With DFT-LDA, we obtain for BaO4Sr [Cmmm] (+1% biaxial strain in the (100) plane) an ε(0) of 20.9.
Calculations on IInTe [P21/c] with r2SCAN and r2SCAN+rVV10 yield an ε(0) of 10.4.